crystal & symmetry & method & E$_f$ [eV per atom] \\
\hline
TaCrGe & Pnma & r2SCAN & -0.24 \\